Compound  Space group  Method  Result
Li4PbFeO6  C2  r2SCAN+U shifted to the HSE06 gap  long-wavelength index of refraction 2.25; ε∞ 5.08; index of refraction at 589 nm 2.22; long-wavelength Δn 0.269; Δn(589 nm) 0.704; direct optical absorption onset E_onset at 1 μm⁻¹ 1.84 eV
SbHCl6  P-1  r2SCAN+rVV10 shifted to the HSE06 gap  long-wavelength index of refraction 1.87; ε∞ 3.51; index of refraction at 589 nm 1.93; long-wavelength Δn 0.139; Δn(589 nm) 0.158; Abbe no. 19
K2RuO2F4  C2/m  r2SCAN shifted to the HSE06 gap  long-wavelength index of refraction 1.85; ε∞ 3.41; index of refraction at 589 nm 1.91; long-wavelength Δn 0.661; Δn(589 nm) 0.763; direct optical absorption onset E_onset at 1 μm⁻¹ 3.17 eV
RbLiThTe3  Cmcm  r2SCAN+rVV10 shifted to the HSE06 gap  long-wavelength index of refraction 2.53; ε∞ 6.41; index of refraction at 589 nm 2.86; long-wavelength Δn 0.218; Δn(589 nm) 0.387; direct optical absorption onset E_onset at 1 μm⁻¹ 2.49 eV
ordered Cs1.5K0.5ZnH4  P-3m1  r2SCAN shifted to the HSE06 gap  long-wavelength index of refraction 1.72; ε∞ 2.96; index of refraction at 589 nm 1.76; long-wavelength Δn 0.005; Δn(589 nm) 0.005; Abbe no. 24
Gd2Cl3  C2/m  r2SCAN+rVV10 shifted to the HSE06 gap  long-wavelength index of refraction 2.60; ε∞ 6.77; index of refraction at 589 nm 2.58; long-wavelength Δn 0.201; Δn(589 nm) 0.443; direct optical absorption onset E_onset at 1 μm⁻¹ 1.28 eV
Li3Tb2SbS6  C2/m  r2SCAN shifted to the HSE06 gap  long-wavelength index of refraction 2.62; ε∞ 6.87; index of refraction at 589 nm 2.85; long-wavelength Δn 0.162; Δn(589 nm) 0.225; Abbe no. 8.6
Cs2Ni2PaS4  C2/m  r2SCAN shifted to the HSE06 gap  long-wavelength index of refraction 3.20; ε∞ 10.2; index of refraction at 589 nm 2.92; long-wavelength Δn 1.103; Δn(589 nm) 0.806; direct optical absorption onset E_onset at 1 μm⁻¹ 0.90 eV
PbGa2Se2S2  Cccm  r2SCAN+rVV10 shifted to the HSE06 gap  long-wavelength index of refraction 2.72; ε∞ 7.41; index of refraction at 589 nm 2.96; long-wavelength Δn 0.035; Δn(589 nm) 0.055; Abbe no. 9.1
Na3Sr2UO6  C2/m  r2SCAN+U shifted to the HSE06 gap  long-wavelength index of refraction 1.79; ε∞ 3.22; index of refraction at 589 nm 1.82; long-wavelength Δn 0.063; Δn(589 nm) 0.067; Abbe no. 37
C10H15Cl  P-1  r2SCAN+rVV10 shifted to the HSE06 gap  long-wavelength index of refraction 1.66; ε∞ 2.77; index of refraction at 589 nm 1.68; long-wavelength Δn 0.062; Δn(589 nm) 0.066; Abbe no. 65
TlFeO2Br2  Pmm2  r2SCAN+U+rVV10 shifted to the HSE06 gap  long-wavelength index of refraction 2.28; ε∞ 5.19; index of refraction at 589 nm 2.48; long-wavelength Δn 0.172; Δn(589 nm) 0.200; direct optical absorption onset E_onset at 1 μm⁻¹ 2.75 eV
Fe(CF3SO3)2·6H2O  P-1  r2SCAN+U+rVV10 shifted to the HSE06 gap  long-wavelength index of refraction 1.50; ε∞ 2.24; index of refraction at 589 nm 1.51; long-wavelength Δn 0.063; Δn(589 nm) 0.065; Abbe no. 73
CeYSe3  Cmcm  r2SCAN+rVV10 shifted to the HSE06 gap  long-wavelength index of refraction 2.57; ε∞ 6.60; index of refraction at 589 nm 2.72; long-wavelength Δn 0.138; Δn(589 nm) 0.147; direct optical absorption onset E_onset at 1 μm⁻¹ 1.72 eV
YBi3Cr4O12  Pm  r2SCAN+U shifted to the HSE06 gap  long-wavelength index of refraction 2.41; ε∞ 5.78; index of refraction at 589 nm 2.49; long-wavelength Δn 0.022; Δn(589 nm) 0.022; Abbe no. 22
C16H20N4O4  P-1  r2SCAN+rVV10 shifted to the HSE06 gap  long-wavelength index of refraction 1.71; ε∞ 2.91; index of refraction at 589 nm 1.74; long-wavelength Δn 0.230; Δn(589 nm) 0.264; Abbe no. 26
Cs2Mg3VF12  C2/m  r2SCAN+U shifted to the HSE06 gap  long-wavelength index of refraction 1.48; ε∞ 2.18; index of refraction at 589 nm 1.49; long-wavelength Δn 0.012; Δn(589 nm) 0.014; Abbe no. 56
Ba6Nb2O11  P1  r2SCAN shifted to the HSE06 gap  long-wavelength index of refraction 1.99; ε∞ 3.94; index of refraction at 589 nm 2.03; long-wavelength Δn 0.019; Δn(589 nm) 0.020; Abbe no. 32
Cs2Se2S  Cmc21  r2SCAN+rVV10 shifted to the HSE06 gap  long-wavelength index of refraction 2.08; ε∞ 4.32; index of refraction at 589 nm 2.31; long-wavelength Δn 0.375; Δn(589 nm) 0.513; direct optical absorption onset E_onset at 1 μm⁻¹ 2.19 eV
YbNi2F8  C2  r2SCAN+U shifted to the HSE06 gap  long-wavelength index of refraction 1.74; ε∞ 3.03; index of refraction at 589 nm 2.02; long-wavelength Δn 0.244; Δn(589 nm) 0.577; direct optical absorption onset E_onset at 1 μm⁻¹ 2.03 eV
CsTlMgBr6  P312  r2SCAN+rVV10 shifted to the HSE06 gap  long-wavelength index of refraction 1.86; ε∞ 3.46; index of refraction at 589 nm 1.96; long-wavelength Δn 0.054; Δn(589 nm) 0.098; Abbe no. 7.9
Y2Cr2O7  C2/m  r2SCAN+U shifted to the HSE06 gap  long-wavelength index of refraction 1.99; ε∞ 3.95; index of refraction at 589 nm 2.05; long-wavelength Δn 0.076; Δn(589 nm) 0.103; Abbe no. 20
Cs2CrH5  P4/mmm  r2SCAN shifted to the HSE06 gap  long-wavelength index of refraction 1.71; ε∞ 2.94; index of refraction at 589 nm 1.76; long-wavelength Δn 0.021; Δn(589 nm) 0.025; Abbe no. 21
CoPS  Pmn21  r2SCAN shifted to the HSE06 gap  long-wavelength index of refraction 3.76; ε∞ 14.1; index of refraction at 589 nm 4.58; long-wavelength Δn 0.167; Δn(589 nm) 0.618; direct optical absorption onset E_onset at 1 μm⁻¹ 1.89 eV